{"compound": "B2 Fe5 Ge1", "space_group": "I4/mcm, No. 140", "method": "DFT-r2SCAN", "magnetization μ_0M (r2SCAN) [T]": 1.65, "magnetic anisotropy field μ₀H_K calculated self-consistently with r²SCAN [T]": -0.8, "upper bound on (BH)_max from self-consistent r2SCAN [kJ/m³]": 0, "magnetic hardness parameter κ (self-consistent r2SCAN)": 0.00}